First-principles data

[r2SCAN] Au3ZnGa2 (space group #59): incompressibility = 101 GPa
[r2SCAN] Ti5VAu2 (space group #115): incompressibility = 144 GPa
[r2SCAN+rVV10] BiV3O9 (space group #20): incompressibility = 39 GPa
[r2SCAN] Ti3B5C (space group #189): incompressibility = 268 GPa
[HSE06] GdYIn2Al4 (space group P4/mmm): incompressibility = 71 GPa
[PET-OMat-S (machine-learned potential)] SrTi2Pt2 (space group I4/mmm): incompressibility = 97 GPa
[r2SCAN] δ-gadolinium pyrosilicate (space group #62): incompressibility = 116 GPa
[r2SCAN] CaLa4Zn5 (space group P4/mmm): incompressibility = 46 GPa
[r2SCAN] Ca2CuAu2 (space group #71): incompressibility = 66 GPa
[r2SCAN] Y2Mn2Si2C (space group #12): incompressibility = 100 GPa
[r2SCAN] Cu4S3Br (space group #31): incompressibility = 74 GPa
[r2SCAN] RhPt2Ga2 (space group P-3m1): incompressibility = 186 GPa
[r2SCAN] Mg5WIr6 (space group #71): incompressibility = 179 GPa
[r2SCAN] CrTi4N5 (space group #139): incompressibility = 287 GPa
[r2SCAN] Y2MgZn2 (space group #65): incompressibility = 56 GPa
[r2SCAN] Nb4Ga2CN (space group #164): incompressibility = 198 GPa